Computed values

IrCaB (space group P-6m2)
functional: DFT (r2SCAN)
plasma frequency: 5.12 eV
rms band velocity at the Fermi level: 7.12 ×10⁵ m/s
electrical resistivity times electron MFP: 15.2 ×10⁻¹⁶ Ω m²
lowest free-carrier plasma energy: 2.71 eV
maximum plasma frequency: 5.97 eV
resistivity × MFP along the best axis: 12.0 ×10⁻¹⁶ Ω m²